Calculated properties

orthorhombic Pd2MgSi (space group #63) by DFT (r2SCAN) => DOS at EF 0.28 per eV per atom
tetragonal Ga3Nb5 (space group #140) by DFT (r2SCAN) => abs. cross section per particle volume (small sphere in water, 400–700 nm) 11 μm²/μm³, abs. cross section per particle volume (small sphere in water, 700–1350 nm) 4.4 μm²/μm³
tetragonal SnBeCu2S4 (space group #82) by the study of doping limits (r²SCAN+rVV10, against HSE06's band edges) => p-type pinning energy relative to the VBM 0.12 eV, upper limit of the Fermi level under n-type doping, measured down from the CBM 0.757 eV
BaTeO4 (space group P21/c), (001) surface, ending in O over Ba by DFT (r2SCAN) => direction-averaged surface stress (tensile positive) 1.1 N/m
monoclinic HoI3O9 (space group #14) by DFT (r2SCAN) => CBM effective mass 2.20 m_e
LaIr2Si2 (space group I4/mmm), (101) surface, ending in Si over Ir by DFT (r2SCAN) => Si surface-atom displacement along the outward normal, referenced to the slab center 0.06 Å
tetragonal Al2Ba2O5 (space group #123), lattice parameters set to Ba2Sc2O5 values by DD-PBE0 => theoretical direct band gap 3.290 eV
monoclinic NiZrSc3 (space group #12) by DFT (r2SCAN) => net magnetization 0.1 μB/atom
orthorhombic PtRu2Ta3 (space group #65) by DFT (r2SCAN) => average QTAIM charge of Ta 1.18 e, average QTAIM charge of Ru -1.08 e, average QTAIM charge of Pt -1.38 e
hexagonal Ga2MnHf6 (space group #189) by DFT (r2SCAN) => electric field gradient (EFG) Vzz at manganese nuclei 7.31 ×10²¹ V/m², (Vxx − Vyy)/Vzz at the Mn site 0.01, size of the Mn NMR quadrupolar coupling CQ 58.3 MHz, frequency of the uppermost Mn NQR line 17.5 MHz, electric field gradient (EFG) Vzz at gallium nuclei 8.82 ×10²¹ V/m², (Vxx − Vyy)/Vzz at the Ga site 0.01
trigonal Al2Ga2YLa (space group #164) by DFT (r2SCAN) => per-atom electron population of the occupied La(5d) states 2.1, centre of gravity of the occupied La 5d states with respect to the Fermi energy -1.61 eV, per-atom electron population of the occupied La(4f) states 0.1, centre of gravity of the occupied La 4f states with respect to the Fermi energy -1.40 eV, per-atom electron population of the occupied Y(4d) states 2.0, centre of gravity of the occupied Y 4d states with respect to the Fermi energy -1.79 eV
rhombohedral Ga12Zn6Ag (space group #148) by DFT (r2SCAN) => width of the hyperbolic frequency range 0.00 eV, mean imaginary dielectric constant ε₂ due to interband transitions at wavelengths of 800 to 2500 nm 102
rhombohedral CrZnF6 (space group #148) by DFT (r2SCAN) => lattice constant a 4.982 Å, cell length c 13.33 Å, density ρ 4.023 g/cm³, ⟨dNN⟩ 1.850 Å
TaIrSi (space group Pnma), (100) surface, ending in Ir over Si by DFT (r2SCAN) => electron work function 4.9 eV
BaLa2PtO5 (space group P4/mbm), La on Ba's site by r²SCAN with HSE06 band edges => luminescence band width at 300 K for capture of a hole by the defect with charge 0 0.68 eV
cubic AgCa2Si (space group #225) by DFT-PBEsol => lowest zone-center optical phonon frequency (negative if imaginary) 79.93 1/cm